{"formula": "monoclinic Y6AsP2Se3", "sg": "C2/m", "xc": "r²SCAN", "spectral position of the reflectivity minimum [nm]": 650, "reflectance at the dip minimum [%]": 8}
{"formula": "RhIr2Ga4", "sg": "I4/mmm", "xc": "r²SCAN", "spectral position of the reflectivity minimum [nm]": 710, "reflectance at the dip minimum [%]": 44}